Computed values

| Compound | Space group | Case | Functional | Result |
|---|---|---|---|---|
| clinopyroxene zinc metasilicate | - | calculated at 300 K | r2SCAN | median speed of the phonons responsible for heat conduction along the easiest heat-flow direction 2.6 km s⁻¹; median relaxation time τ of the heat carriers in the direction of maximum thermal conductivity 1.7 ps |
| FrCaBO3 | P213 | calculated at 300 K | r2SCAN | median speed of heat-carrying phonons 1.7 km s⁻¹ |
| CdAl4P4Se | R3m | at 600 K | r2SCAN | median speed of the phonons responsible for heat conduction along the easiest heat-flow direction 2.5 km s⁻¹; median relaxation time τ of the heat carriers in the direction of maximum thermal conductivity 5.5 ps |
| NaP4N7 | C2/c | at 600 K | r2SCAN | median group velocity of heat-carrying phonons along the direction of lowest thermal conductivity 2.9 km s⁻¹; median lifetime of the phonons responsible for heat conduction along the hardest heat-flow direction 6.9 ps |
| Pb2BiAuTe2S3 | Pmmn | calculated at 300 K | r²SCAN+rVV10 | median speed of the phonons responsible for heat conduction along the easiest heat-flow direction 1.3 km s⁻¹; median relaxation time τ of the heat carriers in the direction of maximum thermal conductivity 4.2 ps |
| Mn2PtS6 | C2/m | at 300 K | r²SCAN+rVV10 | median speed of the phonons responsible for heat conduction along the easiest heat-flow direction 2.5 km s⁻¹; median relaxation time τ of the heat carriers in the direction of maximum thermal conductivity 39 ps |
| Ba2GaSnAs | P21/m | calculated at 300 K | r²SCAN+rVV10 | median group velocity of heat-carrying phonons along the direction of lowest thermal conductivity 1.1 km s⁻¹; median lifetime of the phonons responsible for heat conduction along the hardest heat-flow direction 20 ps |
| O3-type NaCrS2 | R-3m | at 300 K | r2SCAN | median speed of the phonons responsible for heat conduction along the easiest heat-flow direction 2.4 km s⁻¹; median relaxation time τ of the heat carriers in the direction of maximum thermal conductivity 5.4 ps |
| BaLaCuS3 | Pnma | at 300 K | r²SCAN+rVV10 | median group velocity of heat-carrying phonons along the direction of lowest thermal conductivity 1.7 km s⁻¹; median lifetime of the phonons responsible for heat conduction along the hardest heat-flow direction 13 ps |
| BaGaAlS4 | P4/nbm | calculated at 600 K | r²SCAN+rVV10 | median speed of the phonons responsible for heat conduction along the easiest heat-flow direction 2.9 km s⁻¹; median relaxation time τ of the heat carriers in the direction of maximum thermal conductivity 2.1 ps |
| CrBON | Pmc21 | calculated at 300 K | r2SCAN | median group velocity of heat-carrying phonons along the direction of lowest thermal conductivity 3.2 km s⁻¹; median lifetime of the phonons responsible for heat conduction along the hardest heat-flow direction 5.8 ps |
| SmSI | R-3m | at 600 K | r²SCAN+rVV10 | median group velocity of heat-carrying phonons along the direction of lowest thermal conductivity 1.1 km s⁻¹; median lifetime of the phonons responsible for heat conduction along the hardest heat-flow direction 33 ps |